{"formula": "Ca4Mg3H14", "sg": "P-62m, no. 189", "xc": "r²SCAN", "largest squared electromechanical coupling factor for thickness-shear vibration [%]": 7.3, "largest effective e_31 of a substrate-clamped film [C/m2]": 0.74, "largest energy harvesting figure of merit e_31,f²/ε [GPa]": 4.2}
{"formula": "RbSrUCl6", "sg": "P-31c, no. 163", "xc": "r2SCAN+U", "energy above the hull (EAH) [meV/atom]": 51, "density [g/cm^3]": 3.13}
{"formula": "MgZn6S6Se", "sg": "R3m, no. 160", "case": "at 1.5 GPa", "xc": "r²SCAN", "atomic volume [Å^3/atom]": 20.0}
{"formula": "Y4CTe3", "sg": "Cmmm, no. 65", "xc": "r2SCAN+rVV10", "L* value": 61, "CIELAB red-green coordinate a*": 2, "colour coordinate b*": 5, "CIELAB chroma": 5}
{"formula": "Er2AsO2", "sg": "I4/mmm, no. 139", "xc": "SevenNet-l3i5 (machine-learned potential)", "minimum optical phonon frequency ω_min at the Γ point (imaginary modes negative) [cm^-1]": 56.50}
{"formula": "Fe3Al2Si4", "sg": "Cmcm, no. 63", "case": "(0 1 0) surface, Si-terminated, with 2 Al beneath", "xc": "r²SCAN", "E_surf [J/m²]": 1.95}
{"formula": "Cr2Ga3Si", "sg": "Cmce, no. 64", "xc": "r²SCAN", "atomic volume [Å^3/atom]": 15.0}
{"formula": "Sc2S3", "sg": "C2/c, no. 15", "xc": "HSE06+SOC", "Seebeck coefficient α (undoped, direction of maximum σ, T = 900 K) [μV K⁻¹]": -353, "undoped Seebeck coefficient along the second-best conducting direction at 900 K [μV K⁻¹]": -596, "intrinsic Seebeck coefficient along the least conductive principal axis at 900 K [μV K⁻¹]": -280}